Calculated properties

compound & space group & method & result \\
\hline
YCrFeSi2 & I-4m2 & r2SCAN meta-GGA & volume of the conventional unit cell (Z = 2) 158.6 Å³ \\
VWNi$_{2}$ & P2$_{1}$/m, no. 11 & r2SCAN meta-GGA & volume of the unit cell 993.6 Å³; number of atoms in the cell 80 \\
RuSb & P6/mmm, no. 191 & r2SCAN meta-GGA & cell volume 116.4 Å³; number of formula units Z 3; volume per atom 19.40 Å³ \\
Mn2Ga2Ge & P-3m1 & AM05 & cell volume V 71.60 Å³; number of formula units Z 1 \\
Hg$_{5}$O$_{4}$Br$_{2}$ & Ibam, no. 72 & r2SCAN meta-GGA & cell volume V 879.6 Å³; number of formula units Z 4 \\
KPbIrH6 & P3m1 & DFT (PBEsol) & cell volume (9 atoms) 115.5 Å³ \\
SrAl$_{2}$SnO$_{6}$ & R32, no. 155 & DFT (PBEsol) & cell volume (hexagonal axes) 310.5 Å³; number of formula units Z 3 \\
ScCu2Zn & Pm-3m & r2SCAN meta-GGA & cell volume (Z = 4) 234.9 Å³; volume per atom 14.68 Å³ \\
TaVN$_{2}$ & Imm2, no. 44 & DFT (PBEsol) & unit-cell volume 76.63 Å³; number of formula units Z 2 \\
InTe & Fm-3m & BLYP & unit cell volume (8 atoms) 274.2 Å³ \\
zinc-blende ZnS & F-43m & PET-OMAD-S (machine-learned potential) & unit cell volume (8 atoms) 153.8 Å³ \\
gray antimony (Sb) & - & DFT (PBEsol) & volume of the unit cell (hexagonal axes, 6 atoms) 180.0 Å³; volume per atom 30.00 Å³ \\